First-principles data

crystal  space group  system  measured  theory  remark  result
HfAu5Zn4  P4/mmm, No. 123  (001) biaxial strain, ε = -1%  -  DFT-r2SCAN  -  volume 16.2 Å³ per atom
MoPdPt  Pmmn, No. 59  -  -  DFT-r2SCAN  -  field gradient Vzz (Mo) 2.21 ×10²¹ V/m²; quadrupole coupling size (Mo) 1.18 MHz; highest NQR line (Mo) 0.351 MHz; field gradient Vzz (Pd) -3.36 ×10²¹ V/m²; field gradient's asymmetry (Pd) 0.58
C18H8CuF4N2O4  P-1, No. 2  -  -  r2SCAN+rVV10  -  mean Bader basin volume (N) 12.6 Å³; mean Bader basin volume (H) 5.9 Å³; mean Bader basin volume (Cu) 10.9 Å³; mean Bader basin volume (C) 9.1 Å³; mean Bader basin volume (O) 16.3 Å³; mean Bader basin volume (F) 14.8 Å³
Ca3In2P4  C2/c, No. 15  -  -  DFT-r2SCAN  -  energy above hull 44 meV/atom; cohesive energy 3.70 eV/atom; density 3.48 g/cm³
SiBCNH3Cl5  P21/m  -  -  r2SCAN+rVV10  -  mean electron effective mass 3.60 electron masses
NaCuAl2O4  R-3m, No. 166  SL with (m, n) = (1, 1)  -  DFT-r2SCAN  -  volume 9.3 Å³ per atom
LaZrCo10  Pmmm  -  -  DFT-r2SCAN  -  mean Bader charge (La) 1.40 e; mean Bader charge (Zr) 1.65 e; mean Bader charge (Co) -0.30 e
AgZn deposited on ZnO (000-1)  -  -  -  r2SCAN with HSE06 band edges  this method failed its lab check  electron barrier 0.25 eV; hole barrier 2.25 eV
amorphous In72Ga28 oxide  -  -  -  r2SCAN+rVV10  a learned potential made the glass  density 6.415 g/cm³; Young's modulus 103.184 GPa; mean coordination of the cations 5.258; mean bond length 2.086 Å; formation energy -1.830 eV/atom
2H-VTe2  -  -  -  r2SCAN+rVV10  -  barrier to sliding 2.02 meV/Å²; barrier to sliding, at the harder gap if there are two 2.02 meV/Å²
HoNi2B2  C2/c  -  -  DFT-r2SCAN  -  plasma frequency 3.49 eV; rms Fermi velocity 3.49 ×10⁵ m/s; resistivity times mean free path 15.5 ×10⁻¹⁶ Ω m²; lowest plasma frequency 2.67 eV; highest plasma frequency 4.03 eV; resistivity times mean free path along best axis 12.2 ×10⁻¹⁶ Ω m²
DyNbO4  I4_1/a, No. 88  interstitial H  -  r2SCAN with HSE06 band edges  -  zero phonon line (hole capture at charge -1) 3.76 eV; relaxation energy (hole capture at charge -1) 2.41 eV; emission peak if radiative (hole capture at charge -1) 1.35 eV; emission width at 300 K (hole capture at charge -1) 0.92 eV
Pnma GeSe(100) on P63/mmc WSe2(0001)  -  -  -  r2SCAN+rVV10 with HSE06 band edges  -  valence offset (film less substrate) 0.295 eV; conduction offset (film less substrate) 0.212 eV
CuTiPSe5  P-1  As on Se's site, site 2i at 0.09 0.08 0.29, in the growth that favours it most  -  r2SCAN+rVV10 with HSE06 band edges  further charges may be stable  formation energy with Fermi level at valence band top (charge +1) 0.20 eV; formation energy with Fermi level at valence band top (charge 0) 0.93 eV
CoPd2Al8  C2/m, No. 12  -  -  DFT-r2SCAN  -  interband ε2 (3 eV) 21; interband ε2 (5 eV) 7.8
LiAc2TaS6  R-3  -  -  DFT-r2SCAN  -  mean Bader basin volume (Li) 3.3 Å³; mean Bader basin volume (Ac) 24.7 Å³; mean Bader basin volume (Ta) 11.5 Å³; mean Bader basin volume (S) 26.8 Å³
TbMoO4Cl  C2/m, No. 12  -  -  DFT-r2SCAN  -  elastic constant (C44) 15.0 GPa; elastic constant (C55) 35.9 GPa; elastic constant (C66) 6.0 GPa; elastic constant (C15) 9.6 GPa; elastic constant (C25) -4.1 GPa; elastic constant (C35) -5.0 GPa
La4CoBiSb  Cmcm, No. 63  -  -  r2SCAN+rVV10  -  resistivity times mean free path along worst axis 32.2 ×10⁻¹⁶ Ω m²
Cu4AuAl  C2/m, No. 12  -  -  DFT-r2SCAN  -  mean Bader basin volume (Cu) 12.6 Å³; mean Bader basin volume (Au) 19.8 Å³; mean Bader basin volume (Al) 7.7 Å³
α-Bi2O3  P2_1/c, No. 14  -  formation enthalpy = -577 kJ/mol (298 K)  r2SCAN+D4  -  formation energy -1.34 eV per atom
SrMg2Zn2In2  R-3m, No. 166  -  -  DFT-r2SCAN  -  resistivity times mean free path along worst axis 36.8 ×10⁻¹⁶ Ω m²
La2NiCuCd4  Amm2, No. 38  -  -  DFT-r2SCAN  -  reflectance (450 nm) 57 %; reflectance (550 nm) 63 %; reflectance (633 nm) 60 %; reflectance (650 nm) 59 %
Mn5Ge2  Ibam  -  Mn5Ge2 (κ, low-temperature phase): saturation moment per atom = 0.14 μB (100 K, N-type ferrimagnet, compensation point 395 K)  DFT-r2SCAN  -  net magnetic moment 0.34 μB per atom
Hf4AuC2Sb  P-6m2  -  -  DFT-r2SCAN  -  electrons per atom (filled shells, Hf 5d) 3.0; band centre from the Fermi level (filled shells, Hf 5d) -3.21 eV; electrons per atom (filled shells, Au 5d) 9.5; band centre from the Fermi level (filled shells, Au 5d) -4.88 eV; electrons per atom (filled shells, C 2p) 3.3; band centre from the Fermi level (filled shells, C 2p) -3.73 eV